Simulation summary

At the DFT-r2SCAN level, La-327-2222 (1 0 0) in No. 63 shows a r2SCAN E_ad(H2O) of -0.92 eV, a r2SCAN E_ad(NH3) of -0.65 eV and a H2O adsorption energy minus NH3 adsorption energy with the r2SCAN meta-GGA functional of -0.265 eV.
At the DFT-r2SCAN level, the (100) surface of Ni9Rh2O13 in C2/m (slab: large) shows a r2SCAN E_ad(H2O) of -1.15 eV, a r2SCAN E_ad(NH3) of -1.60 eV and a H2O adsorption energy minus NH3 adsorption energy with the r2SCAN meta-GGA functional of 0.45 eV.